First-principles data

crystal; space group; functional; result
K4CdBi2; #166; PET-OMAD-S (machine-learned potential); "unit-cell volume (hexagonal axes) 959.0 Å³; number of atoms in the cell 21"
HfZr3S8; Amm2; SevenNet-0 (machine-learned potential); unit cell volume (24 atoms) 496.7 Å³
CaZn2AlGa; #22; HSE12; "unit cell volume 385.9 Å³; number of atoms in the cell 20"
CsKZnS2O6; R3m; PBEsol; "unit cell volume (hexagonal axes, Z = 3) 503.1 Å³; volume per atom 15.25 Å³"